Calculated properties

| Compound | Space group | Functional | Result |
|---|---|---|---|
| AlSb | F-43m | PBEsol | unit cell volume (8 atoms) 234.7 Å³ |
| zinc-blende GaAs | No. 216 | GFN1-xTB (tight binding) | unit cell volume 192.6 Å³; number of atoms in the cell 8 |
| AlB3As4 | R3m | SevenNet-0 (machine-learned potential) | cell volume V (hexagonal axes, 24 atoms) 379.3 Å³ |
| CoNi6Pd | Fm-3m | r2SCAN | cell volume (32 atoms) 360.0 Å³; volume per atom 11.25 Å³ |
| diaspore (AlO(OH)) | - | B3LYP | unit cell volume 120.8 Å³; number of formula units Z 4 |
| ZnVN2 | No. 33 | r2SCAN | volume of the unit cell 183.7 Å³; number of formula units Z 4 |
| FePd2Pt | No. 69 | SevenNet-l3i5 (machine-learned potential) | cell volume (32 atoms) 465.9 Å³ |
| B1 ScS | - | LDA+SOC | volume of the conventional unit cell 132.5 Å³; number of formula units Z 4; volume per atom 16.57 Å³ |
| TiO | No. 194 | SevenNet-l3i5 (machine-learned potential) | volume of the conventional unit cell 39.29 Å³; number of formula units Z 2 |
| CdGa2SnAs4 | No. 121 | PET-MAD-S 1.6 (machine-learned potential) | cell volume V 408.5 Å³; number of formula units Z 2 |
| monoclinic AgO | - | HSE06 | cell volume V 111.9 Å³; number of formula units Z 4 |
| Y2Cu2Ga | No. 65 | r2SCAN | unit cell volume (Z = 2) 199.2 Å³; volume per atom 19.92 Å³ |
| HfNb5 | No. 10 | PET-OMat-S (machine-learned potential) | conventional cell volume (Z = 1) 113.4 Å³ |
| AlGa4NSb4 | No. 160 | HSE06 | cell volume V (hexagonal axes, 30 atoms) 752.1 Å³; volume per atom 25.07 Å³ |
| HfNbTi2O8 | Pmmm | PBEsol | unit cell volume (12 atoms) 134.9 Å³ |
| InOI | No. 59 | optB86b-vdW | unit-cell volume 146.8 Å³; number of formula units Z 2 |
| HfTi2N2 | No. 71 | r2SCAN+rVV10 | volume of the conventional unit cell (10 atoms) 122.2 Å³ |
| CaNb6Ga | Cmcm | r2SCAN | unit-cell volume (Z = 20) 3282 Å³ |
| Nd2Ni2GeSi | No. 187 | PET-OMat-S (machine-learned potential) | cell volume V 120.1 Å³; number of formula units Z 1 |
| chalcopyrite AgGaTe2 | - | SOGGA | cell volume (Z = 4) 470.6 Å³ |
| CoNi5 | No. 123 | MEAM (force field) | unit-cell volume (Z = 1) 65.68 Å³; volume per atom 10.95 Å³ |
| L10 VIr | P4/mmm | PBEsol | unit-cell volume 26.98 Å³; number of formula units Z 1 |
| ernstburkeite (C2H30MgO18S2) | - | r2SCAN+rVV10 | volume of the conventional unit cell (hexagonal axes, 159 atoms) 1482 Å³ |
| ScNi2Pt2Au | Imm2 | r2SCAN+rVV10 | conventional cell volume (12 atoms) 177.2 Å³; volume per atom 14.77 Å³ |